Within r²SCAN, SrLaRu2Ge2 (P4mm) is found to have a resistivity ρ_a at room temperature of 87 μΩ·cm and an electrical resistivity along the c axis at room temperature of 65 μΩ·cm.

Within r²SCAN, Ag2Pt3Se8 (C2/m) is found to have a ΔE_f of -0.3 eV per atom.

CdGaON (Pca21) was studied in r²SCAN (remark: signs depend on the cell's orientation), where its piezo constant e15 equals -0.35 C/m2, its piezo constant e24 equals -0.40 C/m2, its piezo constant e31 equals -0.58 C/m2, its piezo constant e32 equals -0.70 C/m2 and its piezo constant e33 equals 1.39 C/m2.

TaNb3C2As2 (P3m1) was studied in r²SCAN, where its absorptive part of the interband relative permittivity at 3 eV equals 15 and its absorptive part of the interband relative permittivity at 5 eV equals 11.

Sr3Ca3As4P2 (P-62m) was studied in HSE06, where its optical permittivity ε_opt equals 7.12, its optical refractive index equals 2.67, its birefringence equals 0.619, its optical reflectivity at photon energies below E_g equals 0.207 and its electronic part of the polarisability (α_el) equals 52.9 Å³ per formula unit.

Fe0.4Ni0.4B0.2 amorphous alloy was studied in r²SCAN (remark: a learned potential made the glass; this method failed its lab check), where its vibrational contribution to the thermal conductivity at room temperature equals 0.92 W/(m·K).

Fr2TeO2F4 (C2/m) was studied in r²SCAN, where its elastic stiffness constant C44 equals 10.4 GPa, its elastic stiffness constant C55 equals 10.2 GPa, its elastic stiffness constant C66 equals 12.8 GPa, its elastic stiffness constant C15 equals -1.8 GPa, its elastic stiffness constant C25 equals 5.8 GPa and its elastic stiffness constant C35 equals 1.0 GPa.

Within r²SCAN+U, Mo2O5 (C2/c) is found to have a computed minimum direct band gap of 1.35 eV.

SrBi2SiO6 (P21/c) was studied in r²SCAN, where its ΔE_f equals -2.3 eV per atom.

Within r²SCAN+SOC, TaGaF6 (Fm-3m) is found to have a ΔE_f of -3.0 eV per atom.

Within HSE06, BaYCuTe2Se (Cmcm) is found to have a computed minimum direct band gap of 1.73 eV, a computed energy gap including spin-orbit interaction of 1.06 eV and a computed minimum vertical band gap in the presence of SOC of 1.58 eV.

NbAu2 (I4/mmm) was studied in rVV10+SOC, where its lowest zone-centre optic mode frequency (negative when imaginary) equals 76.01 cm-1.

Within PBEsol, MnVCo6In4 (C2/m) is found to have a DOS within ~0.4 eV of E_F of 0.753 states/eV per atom, a spin polarization near the Fermi level of 2.47 %, a G_H of 66.48 GPa, an E_VRH of 175.7 GPa, a maximum site-projected spin moment of 3.000 Bohr magnetons and a ν_VRH of 0.322.

Na2Zn2TeO6 (C2/m) was studied in r²SCAN, where its elastic stiffness constant C11 equals 178 GPa, its elastic stiffness constant C12 equals 99.1 GPa, its elastic stiffness constant C13 equals 28.0 GPa, its elastic stiffness constant C22 equals 250 GPa, its elastic stiffness constant C23 equals 33.0 GPa and its elastic stiffness constant C33 equals 120 GPa.

Within r²SCAN, Zr3Cu4Si2 (P-62m) is found to have a shear elastic modulus of 83.8 GPa, a Young modulus of 212 GPa, a Poisson's ratio ν of 0.26, a calculated density of 7.00 g cm⁻³, a bulk modulus of 150 GPa and an elastic anisotropy (universal index) of 0.51.

Within r²SCAN, Pr2Ni5B4 (C2/m) is found to have a colour parameter L* of 75, an a* of 2, a colour coordinate b* of 2 and a colour coordinate C* (CIELAB) of 3.